First-principles data

1. Ti4ZnGeN2 (P-6m2): DFT (r2SCAN) volume of the conventional unit cell (8 atoms) 103.0 Å³
2. orthorhombic Bi2Se3 (Fddd): r²SCAN+rVV10 conventional cell volume (Z = 16) 2458 Å³
3. tetragonal Mn2N5Ti3 (P4/mmm): DFT (r2SCAN) unit-cell volume 752.0 Å³, number of formula units Z 8
4. cubic HfZn7 (Fm-3m): DFT (LDA) conventional cell volume (32 atoms) 474.4 Å³
5. orthorhombic SSc2Se2 (Immm): SCAN unit cell volume (Z = 2) 231.7 Å³
6. Cu2ZnPbS4 (Ama2): MACE-MPA-0 (machine-learned potential) volume of the conventional unit cell (Z = 4) 677.7 Å³, volume per atom 21.18 Å³
7. tetragonal Co3Fe2Pt3 (P-4m2): DFT (PBE) volume of the conventional unit cell (8 atoms) 104.9 Å³
8. B33 NiZr: r²SCAN+rVV10 unit cell volume 131.1 Å³, number of formula units Z 4
9. orthorhombic FeO6Pb2Ta (Pmm2): DFT (PBE) conventional cell volume 133.4 Å³, number of formula units Z 1
10. tetragonal FeNbO6Sr2 (I4/m): r²SCAN+U volume of the unit cell (Z = 2) 250.6 Å³
11. tetragonal Ga3In2Sb5 (I-4m2): PET-MAD-S 1.6+D3(BJ) (machine-learned potential) unit-cell volume (20 atoms) 615.4 Å³, volume per atom 30.77 Å³
12. cubic In2Rh (Fm-3m): hybrid DFT (HSE06) conventional cell volume (Z = 4) 252.2 Å³, volume per atom 21.01 Å³
13. trigonal Al2LuSi2 (P-3m1): rev-vdW-DF2 conventional cell volume (5 atoms) 96.22 Å³, volume per atom 19.24 Å³
14. trigonal CuLi6N3Ni2 (P-3m1): DFT (r2SCAN) unit cell volume 127.7 Å³, number of atoms in the cell 12
15. trigonal Te21Zr19 (P31m): DFT (r2SCAN) unit cell volume (Z = 1) 1014 Å³
16. tetragonal Bi2SiTi4 (I4/mcm): MACE-MPA-0 (machine-learned potential) conventional cell volume 545.8 Å³, number of atoms in the cell 28
17. tetragonal CO4Sn (I-4): MACE-MPA-0 (machine-learned potential) unit cell volume 161.3 Å³, number of atoms in the cell 12, volume per atom 13.44 Å³
18. monoclinic C6Hf4Sc4Sn (P2/m): DFT (PBEsol) unit cell volume 232.8 Å³, number of formula units Z 1
19. cubic MnU (Fd-3m): DFT (r2SCAN) cell volume V (16 atoms) 267.7 Å³
20. monoclinic AsCu2Eu2Si (Pc): DFT (r2SCAN) cell volume (Z = 2) 249.7 Å³, volume per atom 20.81 Å³
21. trigonal BrLiSZn (P3m1): DFT (LDA) volume of the conventional unit cell (4 atoms) 83.23 Å³, volume per atom 20.81 Å³
22. tetragonal BaO4RuSr (I4mm): DFT (PBEsol) unit-cell volume 197.3 Å³, number of formula units Z 2
23. Ge2H12B2N2 (P21/c): r²SCAN+rVV10 conventional cell volume 338.7 Å³, number of formula units Z 2
24. orthorhombic BaBi2Ca5O6SiSr (Fmm2): DFT (r2SCAN) unit cell volume 1332 Å³, number of formula units Z 4
25. orthorhombic Hf3LaN5 (Cmcm): DFT (PBE) conventional cell volume 479.5 Å³, number of atoms in the cell 36
26. In23MoAs8Te24 (Cm): r²SCAN+rVV10 conventional cell volume 3703 Å³, number of atoms in the cell 112, volume per atom 33.06 Å³
27. cubic Pb4SSe3 (Pm-3m): DFT (r2SCAN) unit cell volume (8 atoms) 230.1 Å³, volume per atom 28.77 Å³
28. triclinic BaNbO7SrTa (P1): DFT (PBEsol) (remark: doubtful: it relaxed to a cell whose proportions differ from the given one's by over 8%) volume of the conventional unit cell (11 atoms) 204.0 Å³, volume per atom 18.54 Å³
29. orthorhombic AuHf2Pd2 (Cmcm): DFT (LDA) unit cell volume (20 atoms) 341.4 Å³, volume per atom 17.07 Å³
30. RbGaS3 (P21/c): r²SCAN+rVV10 unit-cell volume 537.0 Å³, number of atoms in the cell 20
31. GaAsO4 (C2221): DFT (r2SCAN) cell volume V (24 atoms) 355.7 Å³, volume per atom 14.82 Å³
32. rhombohedral C2TiV (R-3m): DFT (r2SCAN) unit-cell volume (hexagonal axes, Z = 3) 113.6 Å³, volume per atom 9.470 Å³